Simulation summary

We ran r²SCAN on tetragonal barium lutetium oxide (Ba3Lu2O6) (I4/mmm, No. 139) and found that its unit cell volume is 395.8 Å³ and its number of atoms in the cell is 22.